InAl2P3 (I-4m2) by HSE06 => computed lowest direct bandgap 2.540 eV
Ni₄Li₃KF₁₂ (Im3̄) by HSE06 => computed VBM–CBM gap 6.34 eV
P-3m1 Sb2Te(0001) on P63/mmc GaS(0001) by r2SCAN+rVV10 => shortest distance across the interface 3.67 Å, interface dipole potential step ΔV -0.05 eV
Ti₂Hf₃Sc (Amm2) by OFR2 => D(E) averaged from about 0.4 eV below to about 0.4 eV above EF 0.967 states/eV per atom, ScTi₅–ScHf₅ mixing energy (P6̄2m endmembers as reference) 28.34 meV atom⁻¹
HfZrO4 (I41md) by r²SCAN => average self-force constant of Hf 340 N/m, average self-force constant of Zr 323 N/m, average self-force constant of O 204 N/m
BaSi₆N₈ (Imm2), temperature: 300 K by r²SCAN => median mean free path of heat carriers 38 nm, median phonon group velocity (heat-carrying modes) 4.2 km s⁻¹, thermal-conductivity-weighted median phonon lifetime 9.0 ps
NbW2 (P-3m1), (10-10) surface, 11.7 Å film by rev-vdW-DF2 => D(E) averaged from about 0.2 eV below to about 0.2 eV above EF 0.655 states/eV per atom
AlMn₂ (I4/mmm), manganese-site rhenium (Re_Mn), 1 of 18 replaced by PBEsol+DMFT => largest long-lived d-shell local moment in the paramagnetic state 0.409 μ_B, maximum equal-time d-shell moment 2.033 μ_B
Sn₂PtPdBa (P4/nmm) by r²SCAN => n(Ba 5p) per atom summed over filled states 6.0, band center ε_5p − EF of occupied Ba states -13.44 eV, n(Pd 4d) per atom summed over filled states 9.4, band center ε_4d − EF of occupied Pd states -3.10 eV, n(Pt 5d) per atom summed over filled states 9.1, band center ε_5d − EF of occupied Pt states -3.32 eV
AuCoRu₆ (Pm3̄), with the lattice vectors of Ru₆CoCu by PBEsol+DMFT => largest long-lived d-shell local moment in the paramagnetic state 0.622 μ_B, maximum equal-time d-shell moment 1.612 μ_B, quasiparticle mass enhancement 1.459
MgSeO4 (Pnma), at 300 K by r²SCAN => lattice component of thermal conductivity (κl) 3.0 W m⁻¹ K⁻¹, lattice thermal conductivity κ_pure of isotopically pure material 3.0 W m⁻¹ K⁻¹, polycrystalline lattice thermal conductivity (100 nm grain size) 2.4 W m⁻¹ K⁻¹, lattice thermal diffusivity 1.3 mm²/s, constant-volume heat capacity 2.37 MJ/(m³ K), heat-capacity-weighted relative anharmonic linewidth (% of phonon frequency) 3.8
Cu₂Fe₃Ir₃ (Cmmm) by PBEsol+DMFT => largest long-lived d-shell local moment in the paramagnetic state 2.486 μ_B, maximum equal-time d-shell moment 2.723 μ_B
ScY₂As₂ (P4/mbm) by r²SCAN => band center ε_4p − EF of occupied As states -3.44 eV
diopside (MgCaSi₂O₆), oxygen-site vacancy (V_O), Wyckoff position 8f (0.14, 0.25, 0.68) by r2SCAN with HSE06 band edges (remark: further charges may be stable) => spectral width of the emission at T = 300 K (e⁻ capture, initial q = +1) 0.84 eV
MgCuLaTe₃ (P2₁/m) by r2SCAN+rVV10 => C11 59.3 GPa, C12 30.2 GPa, C13 38.2 GPa, C22 104 GPa, C23 29.8 GPa, C33 76.7 GPa
I-42d CuAlTe2(110) on I-42d CuInSe2(110) by HSE06 (remark: this method missed its lab check) => conduction-band offset (CuAlTe₂ minus CuInSe₂) 1.71 eV
HfCuCsSe₂S (Cmcm) by r2SCAN+rVV10 => electron effective mass m* 0.60 m0
PuFeSrO₆ (P3̄1c) by r2SCAN+U => atomic volume 14.7 Å³/atom
Rb3CuGe4 (Pmmn) by r2SCAN shifted to the HSE06 gap => RI at 589 nm (along a) 3.33, index of refraction along b at a wavelength of 589 nm 3.11, refractive index at 589 nm for light polarized along c 4.34
In₃CuPd₄ (P4/mmm) by r²SCAN => bulk resistivity times mean free path along the axis where the product is largest 14.1 ×10⁻¹⁶ Ω m²
Au (111) on a MgCO₃ (101̄4) substrate by r2SCAN+rVV10 (remark: this method failed a lab check: a work of adhesion's change between two substrates) => work of separation W_sep 0.450 J/m^2, interfacial work of adhesion (bounded above by 2γ of the metal) 0.452 J/m^2, contact angle θ 129 deg
Al₂BiSe₄ (P4/nnc) by r2SCAN and r2SCAN+rVV10 => highest polar longitudinal optical phonon frequency 449 cm-1
Ba6PdPtAu (P-31c) by r²SCAN (remark: metallic, and in good metals electrons carry most of the heat) => B/G 2.12, longitudinal wave velocity 2.49 km s⁻¹, S-wave velocity VS 1.34 km s⁻¹, Debye-averaged speed of sound 1.49 km s⁻¹, θ_Debye 125 K, theoretical minimum κL 0.23 W m⁻¹ K⁻¹
Co₄MnTiGe₂ (P4/mmm) by r²SCAN => magnetic moment 0.88 μB per atom [observed: Co2Mn0.5Ti0.5Ge (alloy, Fm-3m): saturation moment per atom = 0.85 μB (low temperature compared to Tc, SQUID magnetometry)]